First-principles data

## Lu2NS in P63/mmc
DFT (PBEsol) results
electron-phonon resistivity at 300 K: 23 uOhm cm

## CaNiCN in P4/nmm
DFT (PBEsol) results
electron-phonon resistivity at 300 K: 42 uOhm cm